DFT results

When Ni3CoO4 (I4/mmm) is calculated with a learned potential, Reuss's bound at 300 K, on a structure that the potential relaxed and DFT didn't, the Reuss bulk modulus at 300 K by a learned potential is 201.0 GPa.